InPd$_4$Ca$_2$Ge$_3$ (space group P-4m2) | r²SCAN | spectral width of the hyperbolic regime 0.00 eV | average interband contribution to Im(ε) in the 800–2500 nm range 41